{"compound": "C16H19ClFN", "space_group": "P-1", "method": "r2SCAN+rVV10", "mean atoms-in-molecules (AIM) basin volume for C [Å3]": 10.4, "mean atoms-in-molecules (AIM) basin volume for H [Å3]": 6.1, "mean atoms-in-molecules (AIM) basin volume for N [Å3]": 8.5, "mean atoms-in-molecules (AIM) basin volume for Cl [Å3]": 35.3, "mean atoms-in-molecules (AIM) basin volume for F [Å3]": 16.2}
{"compound": "triclinic C9H9BrCuN5", "space_group": "P-1, no. 2", "method": "r2SCAN+rVV10", "mean atoms-in-molecules (AIM) basin volume for Cu [Å3]": 13.6, "mean atoms-in-molecules (AIM) basin volume for C [Å3]": 9.7, "mean atoms-in-molecules (AIM) basin volume for N [Å3]": 12.9, "mean atoms-in-molecules (AIM) basin volume for H [Å3]": 6.1, "mean atoms-in-molecules (AIM) basin volume for Br [Å3]": 36.2}
{"compound": "tetragonal Sn3InMg4Ba2", "space_group": "P-4m2, no. 115", "method": "DFT-r2SCAN", "mean atoms-in-molecules (AIM) basin volume for Ba [Å3]": 30.2, "mean atoms-in-molecules (AIM) basin volume for Mg [Å3]": 8.8, "mean atoms-in-molecules (AIM) basin volume for In [Å3]": 40.5, "mean atoms-in-molecules (AIM) basin volume for Sn [Å3]": 52.1}
{"compound": "tetragonal Al2NiMn", "space_group": "P4/mmm, no. 123", "method": "DFT-r2SCAN", "mean atoms-in-molecules (AIM) basin volume for Mn [Å3]": 15.7, "mean atoms-in-molecules (AIM) basin volume for Ni [Å3]": 18.3, "mean atoms-in-molecules (AIM) basin volume for Al [Å3]": 8.4}
{"compound": "cubic Mn2CuS4", "space_group": "Fd-3m, no. 227", "method": "DFT-r2SCAN", "mean atoms-in-molecules (AIM) basin volume for Cu [Å3]": 13.4, "mean atoms-in-molecules (AIM) basin volume for Mn [Å3]": 9.6, "mean atoms-in-molecules (AIM) basin volume for S [Å3]": 22.1}
{"compound": "YBCO (Ba2YCu3O7)", "method": "DFT-r2SCAN", "mean atoms-in-molecules (AIM) basin volume for Ba [Å3]": 21.8, "mean atoms-in-molecules (AIM) basin volume for Y [Å3]": 11.8, "mean atoms-in-molecules (AIM) basin volume for Cu [Å3]": 10.4, "mean atoms-in-molecules (AIM) basin volume for O [Å3]": 12.2}
{"compound": "Au3Sn3Sb", "space_group": "P21/m", "method": "DFT-r2SCAN", "mean atoms-in-molecules (AIM) basin volume for Au [Å3]": 25.7, "mean atoms-in-molecules (AIM) basin volume for Sn [Å3]": 23.1, "mean atoms-in-molecules (AIM) basin volume for Sb [Å3]": 31.2}
{"compound": "monoclinic NpTl2KCl8", "space_group": "P2/m, no. 10", "method": "r2SCAN+rVV10", "mean atoms-in-molecules (AIM) basin volume for K [Å3]": 21.5, "mean atoms-in-molecules (AIM) basin volume for Tl [Å3]": 28.7, "mean atoms-in-molecules (AIM) basin volume for Np [Å3]": 18.3, "mean atoms-in-molecules (AIM) basin volume for Cl [Å3]": 34.5}
{"compound": "trigonal Sn2Li4Na3", "space_group": "P-3m1, no. 164", "method": "DFT-r2SCAN", "mean atoms-in-molecules (AIM) basin volume for Na [Å3]": 11.2, "mean atoms-in-molecules (AIM) basin volume for Li [Å3]": 4.5, "mean atoms-in-molecules (AIM) basin volume for Sn [Å3]": 73.0}
{"compound": "monoclinic Pd3La3Ge8", "space_group": "C2/m, no. 12", "method": "DFT-r2SCAN", "mean atoms-in-molecules (AIM) basin volume for La [Å3]": 22.2, "mean atoms-in-molecules (AIM) basin volume for Pd [Å3]": 20.4, "mean atoms-in-molecules (AIM) basin volume for Ge [Å3]": 20.8}
{"compound": "Ca2YMgSe4", "space_group": "P2/m", "method": "DFT-r2SCAN", "mean atoms-in-molecules (AIM) basin volume for Ca [Å3]": 13.8, "mean atoms-in-molecules (AIM) basin volume for Y [Å3]": 15.8, "mean atoms-in-molecules (AIM) basin volume for Mg [Å3]": 6.4, "mean atoms-in-molecules (AIM) basin volume for Se [Å3]": 35.7}
{"compound": "tetragonal YGeS", "space_group": "P4/nmm, no. 129", "method": "DFT-r2SCAN", "mean atoms-in-molecules (AIM) basin volume for Y [Å3]": 14.5, "mean atoms-in-molecules (AIM) basin volume for Ge [Å3]": 23.1, "mean atoms-in-molecules (AIM) basin volume for S [Å3]": 25.2}
{"compound": "trigonal Zn2EuBaO2Se2", "space_group": "P3m1, no. 156", "method": "DFT-r2SCAN", "mean atoms-in-molecules (AIM) basin volume for Ba [Å3]": 26.0, "mean atoms-in-molecules (AIM) basin volume for Eu [Å3]": 20.2, "mean atoms-in-molecules (AIM) basin volume for Zn [Å3]": 14.1, "mean atoms-in-molecules (AIM) basin volume for O [Å3]": 16.8, "mean atoms-in-molecules (AIM) basin volume for Se [Å3]": 32.2}
{"compound": "monoclinic EuKPSe4", "space_group": "P2_1/m, no. 11", "method": "r2SCAN+rVV10", "mean atoms-in-molecules (AIM) basin volume for K [Å3]": 22.0, "mean atoms-in-molecules (AIM) basin volume for Eu [Å3]": 20.7, "mean atoms-in-molecules (AIM) basin volume for P [Å3]": 14.4, "mean atoms-in-molecules (AIM) basin volume for Se [Å3]": 35.5}
{"compound": "monoclinic Al11RuY", "space_group": "C2/m, no. 12", "method": "DFT-r2SCAN", "mean atoms-in-molecules (AIM) basin volume for Y [Å3]": 16.4, "mean atoms-in-molecules (AIM) basin volume for Ru [Å3]": 36.1, "mean atoms-in-molecules (AIM) basin volume for Al [Å3]": 14.8}
{"compound": "HfV6P4", "space_group": "P-6m2", "method": "DFT-r2SCAN", "mean atoms-in-molecules (AIM) basin volume for Hf [Å3]": 13.9, "mean atoms-in-molecules (AIM) basin volume for V [Å3]": 10.4, "mean atoms-in-molecules (AIM) basin volume for P [Å3]": 18.1}
{"compound": "tetragonal Cd4TeSeS2", "space_group": "I-42m, no. 121", "method": "r2SCAN+rVV10", "mean atoms-in-molecules (AIM) basin volume for Cd [Å3]": 21.9, "mean atoms-in-molecules (AIM) basin volume for Te [Å3]": 42.2, "mean atoms-in-molecules (AIM) basin volume for Se [Å3]": 34.1, "mean atoms-in-molecules (AIM) basin volume for S [Å3]": 30.4}
{"compound": "tetragonal Sn6LaSr", "space_group": "P4/mmm, no. 123", "method": "DFT-r2SCAN", "mean atoms-in-molecules (AIM) basin volume for Sr [Å3]": 18.7, "mean atoms-in-molecules (AIM) basin volume for La [Å3]": 23.2, "mean atoms-in-molecules (AIM) basin volume for Sn [Å3]": 30.3}
{"compound": "Mn2TiGe", "space_group": "Fm-3m", "method": "DFT-r2SCAN", "mean atoms-in-molecules (AIM) basin volume for Mn [Å3]": 13.4, "mean atoms-in-molecules (AIM) basin volume for Ti [Å3]": 11.0, "mean atoms-in-molecules (AIM) basin volume for Ge [Å3]": 18.3}
{"compound": "cubic CuRhRuTa", "space_group": "F-43m, no. 216", "method": "DFT-r2SCAN", "mean atoms-in-molecules (AIM) basin volume for Ta [Å3]": 12.6, "mean atoms-in-molecules (AIM) basin volume for Ru [Å3]": 16.6, "mean atoms-in-molecules (AIM) basin volume for Rh [Å3]": 16.5, "mean atoms-in-molecules (AIM) basin volume for Cu [Å3]": 11.1}
{"compound": "wurtzite CoO", "space_group": "P63mc", "method": "r2SCAN+U", "mean atoms-in-molecules (AIM) basin volume for Co [Å3]": 11.0, "mean atoms-in-molecules (AIM) basin volume for O [Å3]": 12.9}
{"compound": "tetragonal Ga5RhTi", "space_group": "P4/mmm, no. 123", "method": "DFT-r2SCAN", "mean atoms-in-molecules (AIM) basin volume for Ti [Å3]": 11.3, "mean atoms-in-molecules (AIM) basin volume for Rh [Å3]": 18.8, "mean atoms-in-molecules (AIM) basin volume for Ga [Å3]": 16.3}
{"compound": "hexagonal Au2Ag3Ca3", "space_group": "P-62m, no. 189", "method": "DFT-r2SCAN", "mean atoms-in-molecules (AIM) basin volume for Ca [Å3]": 14.1, "mean atoms-in-molecules (AIM) basin volume for Ag [Å3]": 27.7, "mean atoms-in-molecules (AIM) basin volume for Au [Å3]": 30.8}
{"compound": "orthorhombic RbCsAs2P", "space_group": "Fmmm, no. 69", "method": "r2SCAN+rVV10", "mean atoms-in-molecules (AIM) basin volume for Cs [Å3]": 41.7, "mean atoms-in-molecules (AIM) basin volume for Rb [Å3]": 28.7, "mean atoms-in-molecules (AIM) basin volume for As [Å3]": 35.7, "mean atoms-in-molecules (AIM) basin volume for P [Å3]": 34.0}